DFT results

Crystal  Space group  Case  Method  Remark  Result  experiment
NiTi4(PO4)6  R-3  -  HSE  -  calculated band gap Eg 4.3 eV  -
Sr3MgGa2  P4/mmm  -  r²SCAN  -  spectral extent of optical hyperbolicity 0.00 eV; ⟨ε2^inter⟩ (800–2500 nm) 32  -
R3c BiFeO3(11-20) contacted by Pm-3m ThRh3(110)  -  -  r²SCAN+rVV10 with HSE06 band edges  this method failed a lab check: a barrier's change between two metals on one substrate  Schottky barrier to the conduction band 1.36 eV; Schottky barrier to the valence band 2.02 eV  -
Ca2Mg3Al  R-3m  -  r²SCAN  -  11 component of the elastic stiffness tensor in Voigt notation 72.6 GPa; 12 component of the elastic stiffness tensor in Voigt notation 19.3 GPa; 13 component of the elastic stiffness tensor in Voigt notation 17.0 GPa; 33 component of the elastic stiffness tensor in Voigt notation 78.3 GPa; 44 component of the elastic stiffness tensor in Voigt notation 25.5 GPa; 14 component of the elastic stiffness tensor in Voigt notation 6.7 GPa  -
A-site-ordered perovskite TbCu3Fe4O12  -  -  r²SCAN  -  AFM transition temperature TN with 4f local moments omitted 605 K; molecular-field ordering temperature without the contribution of the 4f moments 836 K; Curie–Weiss temperature excluding 4f moments -874 K; energy width of the spin-wave spectrum 99 meV; maximum spin-wave velocity 31 km/s  -
Rh2O3(II)-type indium(III) oxide  -  under uniaxial strain of +1.5% in the [010] direction  GGA-PBEsol  doubtful  total (electronic + ionic) dielectric constant 15  -
CuSbOSe  Aem2  -  r²SCAN with spin–orbit coupling  -  spin splitting of the valence band 20 meV; spin-splitting energy ΔE (CB) 16 meV; spin-splitting coefficient αCB 0.28 eV Å  -
Cr3Si-type Nb3Sb (100) surface  -  a half-occupied layer of Nb termination above Nb2Sb  r²SCAN  -  perpendicular relaxation of the outermost niobium atoms away from the slab's central plane -0.22 Å  -
Zr2MnRh  P4/mmm  -  r²SCAN  -  imaginary part of the interband dielectric function at 3 eV 12; imaginary part of the interband dielectric function at 5 eV 11  -
SrNb2V2O11  Cm  inner-shell 3d electrons of Nb atoms, reference: niobium, in space group 229  r²SCAN  -  core-level binding energy referenced to the VBM 204.96 eV; chemical shift of the core level 2.66 eV; initial-state core-level shift 0.89 eV; core-hole screening contribution to the binding energy shift 1.77 eV  -
Ba2FeSbO6  Fm-3m  T = 300 K  r²SCAN+U  -  Λ_median of heat-carrying phonons 35 nm; thermal-conductivity-weighted median phonon group velocity 3.3 km/s; κ-weighted median phonon relaxation time 9.9 ps  -
ilmenite-type zinc metagermanate  R-3  -  r²SCAN  -  unit cell dimension a 4.976 Å; unit-cell parameter c 13.86 Å; theoretical density 6.233 g/cm^3; average distance from each atom to its closest neighbor 1.899 Å; closest interatomic contact involving zinc 1.997 Å  a = 4.957, c = 13.86 Å (ilmenite type, high-pressure phase)
FeHfZrS5  C2/m  -  r²SCAN+rVV10  -  maximum local magnetic moment 3.27 μ_B; volume magnetization μ0M 0.00 T; Fermi-level spin polarization magnitude 0.00 %; FM stabilisation energy against the most favourable competing order -5 meV per magnetic atom  -
YCo3Ni2  P6/mmm  -  r²SCAN  -  volume-normalized absorption cross section of a small nanosphere in water (400–700 nm) 15 μm²/μm³; volume-normalized absorption cross section of a small nanosphere in water (700–1350 nm) 4.6 μm²/μm³  -
CoInZrSe3  Cmcm  -  HSE  -  calculated minimum direct energy gap 0.83 eV  -
CaPdGe  P-62m  -  r²SCAN  -  real relative permittivity (n² − k²) at 633 nm -3.4; imaginary part of the dielectric constant at a wavelength of 633 nm 19  -